Calculated properties

| Crystal | Space group | Case | Method | Remark | Result |
|---|---|---|---|---|---|
| KSc2F7 | Cmmm, no. 65 | - | r2SCAN | - | E_form -4.06 eV atom⁻¹ |
| CaYBiSe4 | P2/m, no. 10 | - | r2SCAN+rVV10 | - | E_form -1.58 eV atom⁻¹ |
| LaPdGaAl | R3m | - | PET-OMAD-S (machine-learned potential) | - | softest optical mode frequency at q = 0 (negative if unstable) 80.97 1/cm |
| MgCd3STe3 | Pm, no. 6 | - | HSE06 | - | calculated minimum direct band gap 1.329 eV |
| Fm-3m TiC(100) on Fd-3m ZnGa2O4(100) | - | - | r2SCAN+rVV10 | this method failed a lab check: work of separation | work of separation 1.48 J/m^2 |
| C3H4BN2Cl3 | P-1, no. 2 | - | r2SCAN+rVV10 | - | calculated minimum direct energy gap 4.88 eV |
| YAg2GaS4 | P1 | - | r2SCAN | - | nearest-neighbour bond length d(Ga–S) 2.26 Å; nearest-neighbour bond length d(Ag–S) 2.45 Å; nearest-neighbour bond length d(Y–S) 2.60 Å |
| HfOsSi | Ima2 | - | r2SCAN | - | B0 237 GPa |
| barium zinc niobium oxide (Ba3ZnNb2O9) | P-3m1, no. 164 | Zn-on-Ba antisite (ZnBa), 2d position, fractional coordinates 1/3, 2/3, 0.34, growth conditions that best promote this defect | r2SCAN with HSE06 band edges | further charges may be stable | defect formation enthalpy with the Fermi energy at midgap 2.04 eV |
| BeCdZnTe3 (11-20) surface | P3m1, no. 156 | film thickness 6.4 Å | HSE06 | - | calculated minimum direct band gap 2.626 eV |
| BaMnSnF6 | P3, no. 143 | - | HSE06 | - | calculated Eg 5.34 eV |
| MgSn2O2(PO4)2 | Fdd2 | - | r2SCAN | - | m*_DOS (electrons) 0.44 m0; CB effective density of states at 300 K 7.3e+18 cm⁻³; energy separation to the next conduction band 1.66 eV; mh 14 m0; mdh* 10 m0; VB effective density of states at 300 K 8.5e+20 cm⁻³ |
| La4NiAg | P21/m, no. 11 | - | r2SCAN | - | nearest-neighbour bond length d(La–Ni) 2.83 Å; nearest-neighbour bond length d(La–Ag) 3.09 Å |
| Rb2Y2ZrSe6 | C2/m, no. 12 | - | r2SCAN+rVV10 | - | calculated Eg 1.76 eV |
| Sn5GeSe6 | C2/m | - | r2SCAN+rVV10 | - | B0 56 GPa |
| MnAuNi | I4mm | - | BLYP | not the ground state | density of states N(E) averaged over approximately EF ± 0.2 eV 0.666 states/eV per atom; avg. Fermi velocity vF 3.685 10⁵ m/s; DOS spin polarization near EF -35.18 %; largest on-site spin moment 3.603 μ_B |